{"formula": "Rh5Ti", "sg": "Cmmm, #65", "xc": "DFT-r2SCAN", "electrons per atom (filled shells, Ti 3d)": 2.7, "band centre from the Fermi level (filled shells, Ti 3d) [eV]": -2.40, "electrons per atom (filled shells, Rh 4d)": 8.2, "band centre from the Fermi level (filled shells, Rh 4d) [eV]": -2.87}
{"formula": "CrMo2Ge", "sg": "P42/mmc, #131", "xc": "DFT-r2SCAN", "electrons per atom (filled shells, Ge 4p)": 2.9, "band centre from the Fermi level (filled shells, Ge 4p) [eV]": -4.32}
{"formula": "Sc6Si2Se3S", "sg": "C2/m, #12", "xc": "DFT-r2SCAN", "electrons per atom (filled shells, Sc 3d)": 1.9, "band centre from the Fermi level (filled shells, Sc 3d) [eV]": -2.97, "electrons per atom (filled shells, Si 3p)": 3.4, "band centre from the Fermi level (filled shells, Si 3p) [eV]": -2.12, "electrons per atom (filled shells, Se 4p)": 4.8, "band centre from the Fermi level (filled shells, Se 4p) [eV]": -4.63}
{"formula": "InCr4S8", "sg": "F-43m", "xc": "DFT-r2SCAN", "electrons per atom (filled shells, In 5s)": 0.9, "band centre from the Fermi level (filled shells, In 5s) [eV]": -7.12, "electrons per atom (filled shells, In 5p)": 1.5, "electrons per atom (filled shells, Cr 3d)": 4.7, "band centre from the Fermi level (filled shells, Cr 3d) [eV]": -2.19, "electrons per atom (filled shells, S 3p)": 4.6}
{"formula": "Al2K2Si3S10", "sg": "Fdd2, #43", "xc": "r²SCAN+rVV10", "electrons per atom (filled shells, K 3p)": 6.0, "band centre from the valence band top (filled shells, K 3p) [eV]": -12.81, "electrons per atom (filled shells, Al 3p)": 1.6, "electrons per atom (filled shells, Si 3p)": 2.2, "electrons per atom (filled shells, S 3p)": 4.7, "band centre from the valence band top (filled shells, S 3p) [eV]": -2.15}
{"formula": "In4TlCl5", "sg": "I4/m, #87", "xc": "r²SCAN+rVV10", "electrons per atom (filled shells, Cl 3p)": 5.4, "band centre from the valence band top (filled shells, Cl 3p) [eV]": -3.47}
{"formula": "Zr3Ni4Ge4", "sg": "Immm", "xc": "DFT-r2SCAN", "electrons per atom (filled shells, Zr 4d)": 3.1, "band centre from the Fermi level (filled shells, Zr 4d) [eV]": -2.77, "electrons per atom (filled shells, Ni 3d)": 8.9, "band centre from the Fermi level (filled shells, Ni 3d) [eV]": -2.29, "electrons per atom (filled shells, Ge 4s)": 1.3, "band centre from the Fermi level (filled shells, Ge 4s) [eV]": -9.69}
{"formula": "Ga2Co3Mn3", "sg": "Pmmm, #47", "xc": "DFT-r2SCAN", "electrons per atom (filled shells, Ga 4p)": 2.8, "band centre from the Fermi level (filled shells, Ga 4p) [eV]": -3.93}
{"formula": "Cm2Tl3Pb3", "sg": "Pmmm, #47", "xc": "DFT-r2SCAN", "electrons per atom (filled shells, Cm 6d)": 2.2, "band centre from the Fermi level (filled shells, Cm 6d) [eV]": -2.62, "electrons per atom (filled shells, Cm 5f)": 7.1, "band centre from the Fermi level (filled shells, Cm 5f) [eV]": -4.12, "electrons per atom (filled shells, Tl 6s)": 1.4, "band centre from the Fermi level (filled shells, Tl 6s) [eV]": -6.13}
{"formula": "BiSnBa4", "sg": "I41/amd, #141", "xc": "DFT-r2SCAN", "electrons per atom (filled shells, Bi 6s)": 1.8, "band centre from the Fermi level (filled shells, Bi 6s) [eV]": -10.63, "electrons per atom (filled shells, Bi 6p)": 4.9, "band centre from the Fermi level (filled shells, Bi 6p) [eV]": -2.21}
{"formula": "C26H32N6NiO8", "sg": "P-1", "xc": "r²SCAN+rVV10", "electrons per atom (filled shells, N 2p)": 3.3, "band centre from the valence band top (filled shells, N 2p) [eV]": -6.93, "electrons per atom (filled shells, H 1s)": 0.6, "band centre from the valence band top (filled shells, H 1s) [eV]": -6.60, "electrons per atom (filled shells, Ni 3d)": 8.3, "band centre from the valence band top (filled shells, Ni 3d) [eV]": -1.92}
{"formula": "TlSc3B4O12", "sg": "R32, #155", "xc": "DFT-r2SCAN", "electrons per atom (filled shells, Tl 6s)": 0.9, "band centre from the valence band top (filled shells, Tl 6s) [eV]": -5.29, "electrons per atom (filled shells, Tl 6p)": 0.7, "band centre from the valence band top (filled shells, Tl 6p) [eV]": -3.38, "electrons per atom (filled shells, Sc 3d)": 1.1, "band centre from the valence band top (filled shells, Sc 3d) [eV]": -3.09}
{"formula": "AuYLa2", "sg": "P4mm, #99", "xc": "DFT-r2SCAN", "electrons per atom (filled shells, Au 5d)": 9.6, "band centre from the Fermi level (filled shells, Au 5d) [eV]": -4.86}
{"formula": "Sn4Ag6Ba", "sg": "P-6m2, #187", "xc": "DFT-r2SCAN", "electrons per atom (filled shells, Ba 5p)": 6.0, "band centre from the Fermi level (filled shells, Ba 5p) [eV]": -13.89, "electrons per atom (filled shells, Ag 4d)": 9.8, "band centre from the Fermi level (filled shells, Ag 4d) [eV]": -5.09, "electrons per atom (filled shells, Sn 5s)": 1.6, "band centre from the Fermi level (filled shells, Sn 5s) [eV]": -7.46}
{"formula": "Ca9In3N2", "sg": "P-3m1", "xc": "DFT-r2SCAN", "electrons per atom (filled shells, In 5s)": 1.6, "band centre from the valence band top (filled shells, In 5s) [eV]": -5.07, "electrons per atom (filled shells, In 5p)": 3.4, "band centre from the valence band top (filled shells, In 5p) [eV]": -0.89, "electrons per atom (filled shells, N 2p)": 4.9, "band centre from the valence band top (filled shells, N 2p) [eV]": -2.24}
{"formula": "AlPtRhSc", "sg": "F-43m, #216", "xc": "DFT-r2SCAN", "electrons per atom (filled shells, Sc 3d)": 1.8, "band centre from the Fermi level (filled shells, Sc 3d) [eV]": -3.31, "electrons per atom (filled shells, Rh 4d)": 8.5, "band centre from the Fermi level (filled shells, Rh 4d) [eV]": -2.86, "electrons per atom (filled shells, Pt 5d)": 9.0, "band centre from the Fermi level (filled shells, Pt 5d) [eV]": -4.30}
{"formula": "InScK2I6", "sg": "R3, #146", "xc": "r²SCAN+rVV10", "electrons per atom (filled shells, K 3p)": 6.0, "band centre from the valence band top (filled shells, K 3p) [eV]": -13.61, "electrons per atom (filled shells, Sc 3d)": 1.6, "electrons per atom (filled shells, In 5s)": 1.9, "band centre from the valence band top (filled shells, In 5s) [eV]": -2.70, "electrons per atom (filled shells, In 5p)": 1.0}
{"formula": "Zn2Au8Si", "sg": "Cm, #8", "xc": "DFT-r2SCAN", "electrons per atom (filled shells, Au 5d)": 9.7, "band centre from the Fermi level (filled shells, Au 5d) [eV]": -4.87, "electrons per atom (filled shells, Zn 3d)": 10, "band centre from the Fermi level (filled shells, Zn 3d) [eV]": -7.72, "electrons per atom (filled shells, Si 3p)": 3.3, "band centre from the Fermi level (filled shells, Si 3p) [eV]": -4.93}
{"formula": "IrGaB", "sg": "Cmcm", "xc": "DFT-r2SCAN", "electrons per atom (filled shells, Ir 5d)": 7.8, "band centre from the Fermi level (filled shells, Ir 5d) [eV]": -4.23, "electrons per atom (filled shells, Ga 4s)": 1.1, "band centre from the Fermi level (filled shells, Ga 4s) [eV]": -6.80, "electrons per atom (filled shells, Ga 4p)": 2.1, "band centre from the Fermi level (filled shells, Ga 4p) [eV]": -4.25}
{"formula": "Zn5Ni3", "sg": "Cmmm, #65", "xc": "DFT-r2SCAN", "electrons per atom (filled shells, Ni 3d)": 9.1, "band centre from the Fermi level (filled shells, Ni 3d) [eV]": -1.88, "electrons per atom (filled shells, Zn 3d)": 10, "band centre from the Fermi level (filled shells, Zn 3d) [eV]": -7.77}
{"formula": "LaGe3", "sg": "Cmcm, #63", "xc": "DFT-r2SCAN", "electrons per atom (filled shells, Ge 4p)": 2.6, "band centre from the Fermi level (filled shells, Ge 4p) [eV]": -2.72}
{"formula": "6H-MoCr2Ba3O9", "xc": "r²SCAN+U", "electrons per atom (filled shells, O 2p)": 5.1, "band centre from the valence band top (filled shells, O 2p) [eV]": -3.05}
{"formula": "C8H7ClN2", "sg": "C2/c, #15", "xc": "r²SCAN+rVV10", "electrons per atom (filled shells, Cl 3p)": 5.1, "band centre from the valence band top (filled shells, Cl 3p) [eV]": -3.51}
{"formula": "Ba2Au6GaBi", "sg": "C2/m", "xc": "DFT-r2SCAN", "electrons per atom (filled shells, Ga 4p)": 2.7, "band centre from the Fermi level (filled shells, Ga 4p) [eV]": -3.35, "electrons per atom (filled shells, Bi 6s)": 1.9, "band centre from the Fermi level (filled shells, Bi 6s) [eV]": -11.11, "electrons per atom (filled shells, Bi 6p)": 3.9, "band centre from the Fermi level (filled shells, Bi 6p) [eV]": -2.97}
{"formula": "BaRh2Si2", "sg": "P21/c", "xc": "DFT-r2SCAN", "electrons per atom (filled shells, Ba 5p)": 6.0, "band centre from the Fermi level (filled shells, Ba 5p) [eV]": -13.47, "electrons per atom (filled shells, Rh 4d)": 8.5, "band centre from the Fermi level (filled shells, Rh 4d) [eV]": -3.08, "electrons per atom (filled shells, Si 3p)": 2.9, "band centre from the Fermi level (filled shells, Si 3p) [eV]": -3.37}
{"formula": "Al12Ni", "sg": "Im-3, #204", "xc": "DFT-r2SCAN", "electrons per atom (filled shells, Ni 3d)": 8.9, "band centre from the Fermi level (filled shells, Ni 3d) [eV]": -2.78, "electrons per atom (filled shells, Al 3p)": 2.1, "band centre from the Fermi level (filled shells, Al 3p) [eV]": -4.44}
{"formula": "C6H4FeN3O4S", "sg": "P-1, #2", "xc": "r²SCAN+rVV10", "electrons per atom (filled shells, Fe 3d)": 6.5, "band centre from the valence band top (filled shells, Fe 3d) [eV]": -2.05, "electrons per atom (filled shells, C 2p)": 2.7, "band centre from the valence band top (filled shells, C 2p) [eV]": -5.21, "electrons per atom (filled shells, O 2p)": 4.1, "band centre from the valence band top (filled shells, O 2p) [eV]": -5.25}
{"formula": "InCo2Ti3", "sg": "P4/mmm, #123", "xc": "DFT-r2SCAN", "electrons per atom (filled shells, In 5p)": 2.5, "band centre from the Fermi level (filled shells, In 5p) [eV]": -3.09}
{"formula": "K2SiAs2", "sg": "Ibam, #72", "xc": "r²SCAN+rVV10", "electrons per atom (filled shells, K 3p)": 6.0, "band centre from the valence band top (filled shells, K 3p) [eV]": -14.68, "electrons per atom (filled shells, Si 3p)": 2.5, "electrons per atom (filled shells, As 4s)": 1.7, "band centre from the valence band top (filled shells, As 4s) [eV]": -10.10, "electrons per atom (filled shells, As 4p)": 4.1}
{"formula": "RhNi3Ti4", "sg": "R-3m, #166", "xc": "DFT-r2SCAN", "electrons per atom (filled shells, Ti 3d)": 2.9, "band centre from the Fermi level (filled shells, Ti 3d) [eV]": -2.32, "electrons per atom (filled shells, Ni 3d)": 8.8, "band centre from the Fermi level (filled shells, Ni 3d) [eV]": -2.46, "electrons per atom (filled shells, Rh 4d)": 8.3, "band centre from the Fermi level (filled shells, Rh 4d) [eV]": -3.60}
{"formula": "Sm2Ce2C2I2Br3", "sg": "C2/m, #12", "xc": "r²SCAN+rVV10", "electrons per atom (filled shells, Ce 5d)": 1.8, "band centre from the Fermi level (filled shells, Ce 5d) [eV]": -3.43, "electrons per atom (filled shells, Ce 4f)": 1.2, "band centre from the Fermi level (filled shells, Ce 4f) [eV]": -0.56, "electrons per atom (filled shells, Sm 5d)": 2.1, "band centre from the Fermi level (filled shells, Sm 5d) [eV]": -3.74}
{"formula": "EuMoP2O8", "sg": "P-1, #2", "xc": "r²SCAN+U", "electrons per atom (filled shells, Eu 5d)": 0.9, "band centre from the Fermi level (filled shells, Eu 5d) [eV]": -5.02, "electrons per atom (filled shells, Eu 4f)": 6.4, "band centre from the Fermi level (filled shells, Eu 4f) [eV]": -0.84, "electrons per atom (filled shells, Mo 4d)": 3.9, "band centre from the Fermi level (filled shells, Mo 4d) [eV]": -3.54}